Crystal; Space group; System; Functional; Remark; Result
zinc-blende GaAs; F-43m; Be on Ga's site next to a vacancy of As; HSE; -; "total magnetization for charge state q = +2 0 Bohr magnetons; total magnetization for charge state q = 0 0 Bohr magnetons"
cuprite copper(I) oxide; -; V_{O}-V_{O} complex; HSE; -; "total magnetization for charge state q = 0 0 Bohr magnetons; total magnetization for charge state q = -1 1 Bohr magnetons"
cubic boron nitride; F-43m; S_{N}-C_{B} complex; HSE; C_B–S_N can rearrange into a lower defect; "total magnetization for charge state q = +2 0 Bohr magnetons; total magnetization for charge state q = +1 1 Bohr magnetons"
hexagonal lanthana; -; H_{i}-N_{O} complex; HSE; the host may rearrange around N_O–H_i(+2); total magnetization for charge state q = +2 0 Bohr magnetons
quartz-type germania; -; Hf_{Ge}-Al_{Ge} complex; HSE; the host may rearrange around Al_Ge–Hf_Ge(+1); total magnetization for charge state q = +1 2 Bohr magnetons
diamond cubic silicon; -; C_{i}-Bi_{Si} complex; HSE; -; total magnetization for charge state q = +1 0 Bohr magnetons
monoclinic ZrO2; P21/c; Sr on Zr's site next to a vacancy of O; HSE; -; "total magnetization for charge state q = 0 0 Bohr magnetons; total magnetization for charge state q = -1 1 Bohr magnetons; total magnetization for charge state q = -2 0 Bohr magnetons"
alpha-gallium(III) nitride; -; H_{i}-V_{Ga} complex; HSE; -; "total magnetization for charge state q = -1 1 Bohr magnetons; total magnetization for charge state q = -2 0 Bohr magnetons"
zinc blende ZnTe; -; H_{i}-N_{Te} complex; HSE; -; total magnetization for charge state q = 0 0 Bohr magnetons
baddeleyite-type hafnia; -; Si_{Hf}-N_{O} complex; HSE; N_O–Si_Hf(+5) can rearrange into a lower defect; total magnetization for charge state q = +5 0 Bohr magnetons
zircon-type ZrSiO4; -; P_{Si}-N_{O} complex; HSE; the host may rearrange around N_O–P_Si(+3); total magnetization for charge state q = +3 1 Bohr magnetons
monoclinic gallium(III) oxide; -; Zr_{Ga}-C_{O} complex; HSE; "C_O–Zr_Ga(+5) has rearranged away from the named sites; C_O–Zr_Ga(+5) may not be converged"; total magnetization for charge state q = +5 0 Bohr magnetons
C; Fd-3m; P on C's site next to interstitial C; HSE; -; total magnetization for charge state q = +2 1 Bohr magnetons
zircon-type hafnium orthosilicate; -; Ti_{Hf}-N_{O} complex; HSE; "N_O–Ti_Hf(+4) may not be converged; the host may rearrange around N_O–Ti_Hf(+4)"; total magnetization for charge state q = +4 1 Bohr magnetons
bixbyite In2O3; Ia-3; Hf on In's site next to Mo on In's site; HSE; Hf_In–Mo_In(+4) may not be converged; total magnetization for charge state q = +4 0 Bohr magnetons
wurtzite aluminum nitride; P63mc; Y_{Al}-S_{N} complex; HSE; -; "total magnetization for charge state q = +1 0 Bohr magnetons; total magnetization for charge state q = 0 1 Bohr magnetons"